Calculated properties

Nb3W5 [Im-3m, cubic]
functional: PBEsol+DMFT
electronic heat capacity coefficient γ: 8.936 mJ/(mol K²)

TaTiCu3Ga [Amm2]
functional: PBEsol+DMFT
electronic heat capacity coefficient γ: 15.936 mJ/(mol K²)

Ti2Ag5 [I4/mmm, tetragonal]
functional: PBEsol+DMFT
electronic heat capacity coefficient γ: 6.629 mJ/(mol K²)

TiTaSi2 [P2/m]
functional: PBEsol+DMFT
electronic heat capacity coefficient γ: 7.336 mJ/(mol K²)